At the PET-OMAD-S (machine-learned potential) level, dicalcium nitride hydride [Fd-3m] shows a unit cell volume of 994.4 Å³ and a number of formula units Z of 16. At the r²SCAN level, Sc5Ta2B12 [C2/m] shows a cell volume V (Z = 6) of 1179 Å³. At the r²SCAN level, Ca2CoNi3 [C2/m] shows a cell volume of 184.6 Å³ and a number of formula units Z of 2. According to r²SCAN, YZnGaO4 [P4122] has a volume of the unit cell of 338.2 Å³, a number of formula units Z of 4 and a volume per atom of 12.08 Å³. At the PET-OMat-S (machine-learned potential) level, CaCr2O6 [C2/m] shows a cell volume V (Z = 2) of 274.0 Å³. At the HSE level, FeMo4CoAl6 [Amm2] shows a cell volume V of 341.7 Å³ and a number of atoms in the cell of 24. According to r²SCAN, Ag2In3 [P-3m1] has a unit cell volume (Z = 1) of 114.7 Å³ and a volume per atom of 22.93 Å³. At the rev-vdW-DF2 level, AsSe2 [P-3m1] shows a cell volume (3 atoms) of 68.37 Å³.